LaYZr2O7 (Imma, No. 74), electrons by HSE06+SOC → thermopower at 900 K for a doping level of 1e+18 cm⁻³ -606 μV/K, thermopower at 900 K for a doping level of 1e+19 cm⁻³ -409 μV/K, thermopower at 900 K for a doping level of 1e+20 cm⁻³ -218 μV/K, thermopower at 900 K for a doping level of 1e+21 cm⁻³ -65 μV/K
V6AuGa (Pm-3, No. 200) by r²SCAN → abs. cross section per particle volume (small sphere in water, 400–700 nm) 11 μm²/μm³, abs. cross section per particle volume (small sphere in water, 700–1350 nm) 3.5 μm²/μm³
YMg3Pt (P21/m) by r²SCAN → distance between the nearest magnesium and platinum atoms 2.75 Å, distance between the nearest yttrium and platinum atoms 2.82 Å
SrCaO4 (C2, No. 5), (001) biaxial strain, ε_∥ = +3%, ε_⊥ = 0 by r²SCAN → strain energy 13.68 meV atom⁻¹, average in-plane stress (tensile positive) 5.277 GPa
Np2O2S (P-3m1, No. 164) by r²SCAN → maximum local magnetic moment 3.27 μ_B, net magnetization 0.00 T
diamond-cubic Ge (Fd-3m), In on Ge's site next to interstitial H by HSE06 (remark: shallow levels aren't counted) → lowest-energy charge state throughout the bandgap 0 e
AlCl3 (C2/m, No. 12) by HSE06+D3 → heat of formation -1.8 eV/atom; vs experimental value: formation enthalpy = -704.2 kJ/mol (298.15 K)
chalcopyrite CuGaSe2 by M05-2X → calculated bandgap 4.2 eV; vs experimental value: band gap = 1.68 eV (chalcopyrite)
Ca2Pd3As (R-3m, No. 166) by r²SCAN → heat of formation -0.8 eV/atom
F-43m BAs(111)B on Fd-3m Ge(111) by r2SCAN+rVV10 → ideal work of separation 1.84 J/m², shortest nearest-neighbour distance across the interface 2.02 Å, interfacial dipole -0.118 eV
HfZrO4 (Pc, No. 7), titanium-for-hafnium substitution, alloy in an ordered configuration by r²SCAN → (+/0) donor level above the valence band -0.06 eV, (0/-) acceptor level above the valence band 3.30 eV, (-/2-) double acceptor level above the valence band 4.23 eV
Ce4N2Te3 (Pnma, No. 62) by r2SCAN+rVV10 → E_above_hull 0.0 meV atom⁻¹, atomisation energy per atom 5.65 eV/atom, ρ_calc 6.57 g cm⁻³